SrBi$_6$O$_{20}$P$_4$ in No. 2, neutral oxygen-site vacancy (VO), Wyckoff 2i, x = 0.32, y = 0.91, z = 0.9, oxygen-rich growth; r2SCAN; formation energy without structural relaxation 4.36 eV; change in total magnetization 0.0 Bohr magnetons
Zn$_4$B$_6$O$_{12}$Se in No. 217, neutral zinc-site vacancy (VZn), under zinc-rich conditions; r2SCAN; formation energy without structural relaxation 6.56 eV; change in total magnetization 2 Bohr magnetons
BaTiSi3O9 in P-6c2, neutral Ba vacancy, Ba-rich; r2SCAN; formation energy without structural relaxation 12.22 eV
Ca3Ga2N4 in C2/c, neutral N vacancy, site 8f at 0.16 0.08 0.57, N-rich; r2SCAN; formation energy without structural relaxation 3.51 eV; change in total magnetization 1 Bohr magnetons